When Pu2O2S (P-3m1) is measured, the density is 9.95 g/cm³ (X-ray). At the DFT (r2SCAN) level, plutonium(III) oxysulfide (space group P$\bar{3}$m1, No. 164) shows an energy above hull of 0.0 meV/atom, a cohesive energy of 6.15 eV/atom, a density of 10.18 g/cm³ and a formation energy with spin-orbit coupling of -3.088 eV/atom.

According to r2SCAN+U, La$_{3}$Co$_{2}$O$_{9}$ (space group Cc, No. 9) has an energy above hull of 96 meV/atom and a density of 6.96 g/cm³.

At the r2SCAN+U level, Cu$_{2}$MnPaO$_{6}$ (space group P1, No. 1) shows an energy above hull of 133 meV/atom, a density of 7.25 g/cm³ and a formation energy with spin-orbit coupling of -2.106 eV/atom.

According to DFT (r2SCAN), strontium pyrotantalate (space group Cmc2$_{1}$, No. 36) has an energy above hull of 0.0 meV/atom, a cohesive energy of 6.91 eV/atom, a density of 7.00 g/cm³ and a formation energy with spin-orbit coupling of -3.328 eV/atom.